## Bi1 K1 S1 Se1 (#8)
AM05 results
remark: doubtful: this method may have relaxed the cell to another structure than the given one
cell volume V: 261.9 Å³
number of formula units Z: 2

## Bi1 Rb3 S3 (#198)
r2SCAN+rVV10 results
cell volume V (Z = 4): 930.2 Å³
volume per atom: 33.22 Å³

## Ba2 Bi1 Ir1 O6 (#2)
HSEsol results
cell volume V (10 atoms): 148.0 Å³

## Ta5VSi4 (P4/m)
optPBE-vdW results
cell volume V (Z = 1): 156.2 Å³

## Al5 Ga1 P6 (#157)
r2SCAN+D3(BJ)-ATM results
cell volume V (12 atoms): 243.8 Å³

## Cu2AsBr (R3m)
LDA results
cell volume V (hexagonal axes): 229.7 Å³
number of atoms in the cell: 12

## Ge1 In2 Te4 (#166)
rev-vdW-DF2 results
cell volume V (hexagonal axes): 631.3 Å³
number of atoms in the cell: 21

## Ca1 Cd2 Te4 Zn1 (#82)
LDA results
cell volume V: 535.1 Å³
number of atoms in the cell: 16

## RbMgSF (P63mc)
r2SCAN+rVV10 results
cell volume V: 184.9 Å³
number of atoms in the cell: 8

## umangite (Cu3Se2)
rev-vdW-DF2 results
cell volume V: 175.4 Å³
number of formula units Z: 2
volume per atom: 17.54 Å³

## Al2RuFeO6 (C2/m)
PBEsol results
remark: doubtful
cell volume V: 225.3 Å³
number of formula units Z: 2

## Ir1 O5 Sb2 (#9)
r2SCAN+rVV10 results
cell volume V: 1978 Å³
number of atoms in the cell: 160

## ZrRhAs (F-43m)
PET-OMat-S (machine-learned potential) results
cell volume V (Z = 4): 227.3 Å³
volume per atom: 18.94 Å³

## Mg1 Pb1 S1 Se1 (#160)
PET-OMAD-S (machine-learned potential) results
cell volume V (hexagonal axes, Z = 12): 1093 Å³

## La4PtO5 (P-3m1)
r2SCAN results
cell volume V: 182.3 Å³
number of formula units Z: 1

## V2NbIr3 (P4/mmm)
vdW-DF-C09 results
cell volume V (6 atoms): 85.20 Å³

## Zr2TeS (Pmc21)
r2SCAN+SOC results
cell volume V (8 atoms): 180.7 Å³

## As3 Sc10 Te3 (#189)
PBEsol results
cell volume V: 324.3 Å³
number of formula units Z: 1

## TiNbGe2Si2 (F222)
AM05 results
cell volume V: 357.0 Å³
number of atoms in the cell: 24

## Al2 Ge1 O7 Si1 (#8)
PBEsol results
cell volume V: 231.4 Å³
number of atoms in the cell: 22

## C1 O2 Sc2 Ti1 (#194)
r2SCAN results
cell volume V (12 atoms): 133.0 Å³
volume per atom: 11.08 Å³

## SnGeSe2 (Pmn21)
r2SCAN+rVV10 results
cell volume V: 202.6 Å³
number of formula units Z: 2

## Al1 Ni2 O6 Sr1 (#2)
r2SCAN results
cell volume V (Z = 2): 241.6 Å³
volume per atom: 12.08 Å³

## F4 Fe1 Sn1 (#15)
r2SCAN+U results
cell volume V: 343.0 Å³
number of formula units Z: 4

## Ge1 Si1 Ti2 (#31)
r2SCAN results
cell volume V: 122.8 Å³
number of atoms in the cell: 8

## Ta2Ti3Ir (R-3m)
HSE06 results
cell volume V (hexagonal axes, Z = 3): 299.0 Å³

## Ge4 Pb2 Se1 Te5 (#12)
SevenNet-0 (machine-learned potential) results
cell volume V: 705.4 Å³
number of atoms in the cell: 24

## Mg5Fe3H20 (I-4m2)
r2SCAN results
cell volume V: 390.3 Å³
number of formula units Z: 2

## Co1 Ge2 Ir1 Ta2 (#6)
r2SCAN results
cell volume V (24 atoms): 397.0 Å³

## alpha-NaFeO2-type LiInSe2
PET-OMAD-S (machine-learned potential) results
cell volume V (hexagonal axes, Z = 3): 252.8 Å³

## R8 Ge (R-3)
PBE results
cell volume V (hexagonal axes): 517.8 Å³
number of atoms in the cell: 24

## Al3 Nb2 (#43)
r2SCAN results
cell volume V (Z = 8): 650.4 Å³
volume per atom: 16.26 Å³